HgPbZn8Se6Te4 (C2) | DFT-HSE06 | unit cell volume (40 atoms): 1095 Å³ | volume per atom: 27.36 Å³
AgSn5Sb4 (I4/mmm) | DFT-r2SCAN | unit cell volume: 559.2 Å³ | number of atoms in the cell: 20
CsCl-type HgMn (Pm-3m) | DFT-PBEsol | unit cell volume: 33.80 Å³ | number of atoms in the cell: 2
LuAu2Si2 (I4/mmm) | DFT-r2SCAN | unit cell volume: 179.7 Å³ | number of atoms in the cell: 10 | volume per atom: 17.97 Å³
MgTiN2 (R-3m) | B3PW91 | unit cell volume (hexagonal axes, 12 atoms): 116.7 Å³ | volume per atom: 9.727 Å³
ScGa2 (Imma) | DFT-r2SCAN | unit cell volume (Z = 4): 212.2 Å³ | volume per atom: 17.68 Å³
NpP2 (P4/nmm) | PET-OMat-S (machine-learned potential) | unit cell volume: 109.2 Å³ | number of atoms in the cell: 6 | volume per atom: 18.20 Å³
Y2Pt3Si (P63/mmc) | DFT-r2SCAN | unit cell volume (12 atoms): 245.6 Å³ | volume per atom: 20.47 Å³
Rb2CsKAg4S4 (C2/m) | DFT-r2SCAN | unit cell volume: 654.8 Å³ | number of atoms in the cell: 24
Rb2NbVS4 (P-6m2) | DFT-PBEsol | unit cell volume: 157.9 Å³ | number of atoms in the cell: 8
SrAl2TiO6 (I-42m) | DFT-PBEsol | unit cell volume: 198.2 Å³ | number of atoms in the cell: 20 | volume per atom: 9.912 Å³
Rh5Si3 (Pbam) | MACE-MPA-0 (machine-learned potential) | unit cell volume (16 atoms): 215.6 Å³
Cs2PbAt2Cl2 (I4/mmm) | r2SCAN+rVV10 | unit cell volume (14 atoms): 614.2 Å³ | volume per atom: 43.87 Å³
PbSnO3 (lead metastannate) (Amm2) | DFT (LDA) | unit cell volume: 137.0 Å³ | number of formula units Z: 2
FePd2Al3 (P4/mmm) | MACE-MPA-0 (machine-learned potential) | unit cell volume: 80.25 Å³ | number of formula units Z: 1 | volume per atom: 13.37 Å³
Zr2PtPd (Amm2) | DFT-r2SCAN | unit cell volume: 152.6 Å³ | number of atoms in the cell: 8
V3Nb2Cr2 (C2/m) | DFT-r2SCAN | unit cell volume: 196.7 Å³ | number of atoms in the cell: 14
Pd2PtCu (P4/mmm) | SevenNet-0 (machine-learned potential) | unit cell volume (Z = 1): 58.29 Å³
Ca2PbTiO6 (I4/m) | DFT-PBEsol | unit cell volume (Z = 2): 248.6 Å³
Y2Rh2Si3 (Cmcm) | DFT-r2SCAN | unit cell volume (28 atoms): 490.6 Å³
Mo2SiP (P4mm) | rVV10 | unit cell volume: 57.21 Å³ | number of formula units Z: 1 | volume per atom: 14.30 Å³
Li2Bi2O2SSe (P4mm) | HSE06+D3 | unit cell volume: 132.7 Å³ | number of atoms in the cell: 8
PbCu2 (I4/mmm) | PET-OMat-S (machine-learned potential) | unit cell volume (6 atoms): 107.1 Å³
TeSe (C2) | DFT (LDA) | unit cell volume: 325.6 Å³ | number of formula units Z: 6